Calculated properties

crystal	space group	theory	result
tetragonal NaW7	P-4m2, No. 115	PBE	volume of the unit cell (Z = 1) 132.4 Å³
hexagonal HfNi6Sn	P-6m2, No. 187	HSE06	volume of the unit cell (8 atoms) 100.3 Å³; volume per atom 12.54 Å³
trigonal Zn2SSe	P3m1, No. 156	PBE+D3(BJ)	volume of the unit cell 83.82 Å³; number of atoms in the cell 4; volume per atom 20.96 Å³
hexagonal GaLuO3	P63/mmc, No. 194	MACE-MPA-0 (machine-learned potential)	volume of the unit cell (Z = 2) 129.9 Å³
tetragonal PbCeV2O8	I-4m2, No. 119	r2SCAN+U+rVV10	volume of the unit cell (24 atoms) 346.3 Å³; volume per atom 14.43 Å³
rhombohedral Y2CSe	R-3m, No. 166	rev-vdW-DF2	volume of the unit cell (hexagonal axes, Z = 3) 239.0 Å³; volume per atom 19.92 Å³
rhombohedral GaP	R-3m, No. 166	PET-MAD-S 1.6 (machine-learned potential)	volume of the unit cell (hexagonal axes, 12 atoms) 243.3 Å³
monoclinic TlC2O2	C2/m, No. 12	r2SCAN+rVV10	volume of the unit cell 304.2 Å³; number of atoms in the cell 20